DFT results

Compound, Symmetry, Functional, Remark, Result
AgAs2La2O, C2/m, SevenNet-0 (machine-learned potential), doubtful: it relaxed to a cell whose proportions differ from the given one's by over 8%, volume of the conventional unit cell (Z = 4) 556.2 Å³; volume per atom 23.18 Å³
PdS2I6, P-1, rev-vdW-DF2, -, unit-cell volume 312.7 Å³; number of formula units Z 1; volume per atom 34.74 Å³
lanthanum oxide iodide (LaOI), R-3m, r2SCAN+D4, -, "volume of the conventional unit cell (hexagonal axes, Z = 6) 493.2 Å³"
La2Ge2Se, R-3m, r2SCAN+D4, -, "unit cell volume (hexagonal axes, 15 atoms) 387.0 Å³"
Al3AsPSb, Cm, SevenNet-0 (machine-learned potential), -, unit cell volume 584.1 Å³; number of formula units Z 4
InMg2Rh4Ti, P4/mmm, rVV10, -, unit cell volume (8 atoms) 125.7 Å³
TlGaSe2, I4/mcm, DFT-PBE, -, volume of the unit cell (16 atoms) 441.8 Å³; volume per atom 27.61 Å³
C3Ca2Hf2O2Zr, I4/mmm, DFT-r2SCAN, -, unit cell volume (Z = 2) 262.4 Å³
Cs8HgIn10, P4/nnc, DFT-r2SCAN, -, unit cell volume (Z = 2) 1825 Å³; volume per atom 48.02 Å³
double perovskite barium yttrium tantalate, Fm-3m, CHGNet 0.3.0 (machine-learned potential), -, unit cell volume (40 atoms) 623.4 Å³
CNbTi, P4/nmm, DFT-r2SCAN, -, conventional cell volume (6 atoms) 81.51 Å³
InSbS2, Cm, vdW-DF2, -, cell volume 235.4 Å³; number of atoms in the cell 8
CoFe2Ni3Pt6, C2/m, DFT-PBEsol, -, unit cell volume 314.5 Å³; number of atoms in the cell 24; volume per atom 13.10 Å³
Tl3In3CrBr8, C2/m, r2SCAN+U+rVV10, -, unit cell volume (Z = 2) 1098 Å³
Ca2Au3AlGe4, P-4m2, DFT-r2SCAN, -, conventional cell volume 201.2 Å³; number of atoms in the cell 10; volume per atom 20.12 Å³
zirconium titanate (ZrTiO4), Pmc21, rigid-ion Morse (force field), -, unit cell volume 150.2 Å³; number of atoms in the cell 12
Fe3Ni2, Immm, DFT-r2SCAN, doubtful: it relaxed to a cell whose proportions differ from the given one's by over 8%, cell volume (Z = 2) 114.3 Å³
B6Ta4V, P2/m, DFT-PBEsol, -, cell volume 112.3 Å³; number of atoms in the cell 11; volume per atom 10.21 Å³
GeLiY2, Fm-3m, DFT-r2SCAN, -, volume of the conventional unit cell 357.9 Å³; number of formula units Z 4; volume per atom 22.37 Å³
BrCl3Zr2, Pnma, HSEsol, -, conventional cell volume 584.2 Å³; number of formula units Z 4
tetragonal tungstic oxide, P4/ncc, vdW-DF-C09, -, cell volume V (Z = 4) 212.1 Å³; volume per atom 13.25 Å³
ScAlGaN3, P3m1, DFT-PBEsol, -, unit cell volume 57.85 Å³; number of atoms in the cell 6
CrIn2O3, P-1, r2SCAN+U, -, unit cell volume (72 atoms) 1047 Å³
Cl7Cs2Mn2, Cmmm, r2SCAN+U+rVV10, -, unit cell volume (Z = 2) 662.9 Å³
WSTe, P-3m1, PET-MAD-S 1.6+D3(BJ) (machine-learned potential), -, volume of the conventional unit cell 129.0 Å³; number of formula units Z 2
Ca2GeHfO6, I4/m, DFT (LDA), -, cell volume 224.3 Å³; number of formula units Z 2
CuAl3, P-6m2, MACE-MPA-0 (machine-learned potential), -, cell volume (Z = 1) 60.06 Å³
AlMo2, P-3m1, DFT-PBEsol, -, conventional cell volume (3 atoms) 45.19 Å³
CuHfZn2, F-43m, DFT-HSE06, -, cell volume 245.8 Å³; number of formula units Z 4; volume per atom 15.36 Å³
Mg3In2Ga, Cmmm, DFT-r2SCAN, -, unit cell volume 511.4 Å³; number of formula units Z 4
TiTaC, P3m1, DFT-r2SCAN, -, unit cell volume (Z = 1) 40.26 Å³
CuGa3Sc2, Fmmm, DFT-r2SCAN, -, cell volume (Z = 8) 817.0 Å³